First-principles data

We ran r2SCAN with HSE06 band edges on the point defect H_{i} in LaSeF (lanthanum fluoroselenide) (P63/mmc, hexagonal) and found that its E(-/+) - E_VBM is 1.98 eV and its E_CBM - E(-/+) is 0.65 eV.

When C2H6O6S2Zn (Cc, monoclinic) is calculated with r2SCAN+rVV10, the compression modulus is 18 GPa.

We ran r²SCAN on Al4CO4 (aluminium tetraoxycarbide) (Cmc21, orthorhombic) (+0.75% uniaxial strain along [001]) and found that its min. optical phonon freq. at Γ (imag. as negative) is 158.7 cm^-1.

We ran r2SCAN+U+rVV10 on KNiAsCl6 (P312, trigonal) and found that its electron band mass is 19.00 m0.

We ran r2SCAN with HSE06 band edges on the point defect V_{Cu} in Cu2HgGeSe2S2 (C2, monoclinic) and found that its E(-/0) - E_VBM is 0.02 eV and its E_CBM - E(-/0) is 0.74 eV.

We ran r²SCAN on Ag2In2SiS6 (Cc, monoclinic) (remark: signs depend on the cell's orientation) and found that its electrooptic constant r11 is -2.60 pm/V, its electrooptic constant r42 is -2.09 pm/V, its electrooptic constant r53 is 1.23 pm/V, its electrooptic constant r31 is 1.23 pm/V, its electrooptic constant r23 is -1.05 pm/V and its electrooptic constant r13 is -1.00 pm/V.

When orthoferrite SmFeO3 (Pnma) is calculated with HSE06, the density ρ is 7.27 g/cc and the E_compound − E_competing phases is -5 meV per atom. In the lab, it shows a density of 7.257 g/cm³ (perovskite, from unit-cell volume).

When Ag3HgBr2F6 (C2/m, monoclinic) is calculated with HSE06, the computed band gap is 1.43 eV.

We ran r²SCAN on Ca2ZnGa3 (Cm, monoclinic) and found that its net spin moment is 0.00 μB per atom.

When InSnI3 (R-3, rhombohedral) is calculated with GGA-PBEsol, the computed width of the largest electronic gap close to EF is 1.200 eV and the computed electronic gap between occupied and empty levels is 1.200 eV.

When NiPd6Pt2 (C2/m, monoclinic) is calculated with r2SCAN with spin–orbit coupling, the magnetocrystalline anisotropy coefficient is 2.96 MJ/m³, the MCA energy is 2.4 meV per magnetic atom, the anisotropy field is 24 T, the κ (magnetic hardness) is 6.13, the theoretical (BH)_max is 20 kJ/m³ and the spin magnetization μ₀M is 0.31 T.

When Ba2MnO4 (Pnma, orthorhombic) is calculated with r2SCAN+U, the B/G is 2.93, the speed of sound (longitudinal) is 4.29 km s⁻¹, the transverse wave speed cT is 2.08 km s⁻¹, the Debye sound velocity vD is 2.34 km s⁻¹, the TD is 272 K and the lower limit of lattice thermal conductivity is 0.72 W m-1 K-1.

We ran r²SCAN on NbPt2Cu (I4/mmm, tetragonal) and found that its λ at the reflectance dip is 670 nm and its reflectance at the dip is 49 %.

When RbBa4Zr4N8F (P4/nmm, tetragonal) is calculated with HSE06, the computed Eg^dir is 2.08 eV.

We ran mTASK on Ac2CrAlO6 (P4/mmm) (remark: not the ground state) and found that its computed band gap is 1.51 eV.

When C3H6N10O (P21/c, monoclinic) is calculated with r2SCAN+rVV10, the principal component of the electric field gradient at the oxygen site is -19.4 ×10²¹ V/m², the oxygen electric field gradient (EFG) asymmetry parameter is 0.74, the modulus of the oxygen nuclear quadrupole coupling e²Qq/h is 12.0 MHz and the highest ν_NQR(O) is 3.32 MHz.